Simulation summary

With SOGGA11, we obtain for tetragonal potassium copper vanadium oxide KCu2VO4 [I-42m, tetragonal] a conventional cell volume (16 atoms) of 220.8 Å³ and a volume per atom of 13.80 Å³.
With r2SCAN meta-GGA, we obtain for hexagonal W3TiNaSi8N16 [P-6m2, hexagonal] a conventional cell volume of 328.0 Å³, a number of atoms in the cell of 29 and a volume per atom of 11.31 Å³.
With r2SCAN meta-GGA, we obtain for monoclinic silver palladium oxide AgPdO2 [C2/m, monoclinic] a conventional cell volume (16 atoms) of 217.4 Å³.
With PET-OMat-S (machine-learned potential), we obtain for orthorhombic titanium oxide TiO2 [Pnma, orthorhombic] a conventional cell volume (12 atoms) of 205.0 Å³.
Calculations on monoclinic ordered W0.5Mo0.5O3 [P21, monoclinic] with WC yield a conventional cell volume (16 atoms) of 215.1 Å³.
With r2SCAN meta-GGA, we obtain for tetragonal intermetallic MgPt4Zn3 [I4/mmm, tetragonal] a conventional cell volume of 231.4 Å³, a number of formula units Z of 2 and a volume per atom of 14.47 Å³.
With r²SCAN+rVV10, we obtain for triclinic C7H8N2O4S [P-1, triclinic] a conventional cell volume of 416.7 Å³ and a number of atoms in the cell of 44.
With GGA-PBEsol, we obtain for cubic As [Pm-3m, cubic] a conventional cell volume of 19.48 Å³ and a number of atoms in the cell of 1.
Calculations on WC-type MoN [P-6m2] with r2SCAN meta-GGA yield a conventional cell volume of 20.23 Å³ and a number of atoms in the cell of 2.
With PET-MAD-S 1.6 (machine-learned potential), we obtain for epsilon-Ti2N a conventional cell volume (6 atoms) of 73.75 Å³.
Calculations on orthorhombic K2SiP2 [Ibam, orthorhombic] with r2SCAN meta-GGA yield a conventional cell volume of 543.2 Å³ and a number of formula units Z of 4.
Calculations on hexagonal titanium sulfide TiS2 [P63mc, hexagonal] with optPBE-vdW yield a conventional cell volume (Z = 2) of 121.7 Å³.
With PET-OMat-S (machine-learned potential), we obtain for Ru a conventional cell volume of 27.54 Å³ and a number of atoms in the cell of 2.
With HSEsol, we obtain for tetragonal sodium silver selenide NaAgSe [P4/nmm, tetragonal] a conventional cell volume of 127.3 Å³ and a number of atoms in the cell of 6.
Calculations on CsBiMo2O8 [Pccm] with r2SCAN meta-GGA yield a conventional cell volume of 404.4 Å³ and a number of formula units Z of 2.
Calculations on monoclinic Pb2SiC [Cm, monoclinic] with GGA-PBEsol yield a conventional cell volume of 341.4 Å³, a number of formula units Z of 4 and a volume per atom of 21.34 Å³.
With DFT-LDA, we obtain for rhombohedral Ga3SbTe6 [R3m, rhombohedral] a conventional cell volume (hexagonal axes) of 808.9 Å³ and a number of atoms in the cell of 30.
Calculations on hexagonal intermetallic RuCo3 [P-6m2, hexagonal] with MACE-MPA-0 (machine-learned potential) yield a conventional cell volume of 47.16 Å³ and a number of atoms in the cell of 4.
With r2SCAN meta-GGA, we obtain for orthorhombic titanium vanadium ruthenium silicide Ti3VRu2Si4 [Amm2, orthorhombic] a conventional cell volume (20 atoms) of 286.9 Å³.
With GGA-PBEsol, we obtain for Al4AsSb3 [P3m1] a conventional cell volume of 220.2 Å³ and a number of formula units Z of 1.
Calculations on tetragonal lanthanum cobalt silicide LaCoSi [P4/nmm, tetragonal] with GGA-PBE yield a conventional cell volume of 120.5 Å³, a number of formula units Z of 2 and a volume per atom of 20.08 Å³.
With SevenNet-l3i5 (machine-learned potential), we obtain for orthorhombic intermetallic TaW5 [Cmmm, orthorhombic] a conventional cell volume (Z = 2) of 196.6 Å³.
With r2SCAN meta-GGA, we obtain for hexagonal intermetallic NiSn3 [P63/m, hexagonal] a conventional cell volume (8 atoms) of 174.3 Å³ and a volume per atom of 21.79 Å³.
With r2SCAN meta-GGA, we obtain for tetragonal strontium tantalum tungsten arsenide SrTa4W3As2 [P4/mmm, tetragonal] a conventional cell volume (Z = 1) of 181.0 Å³.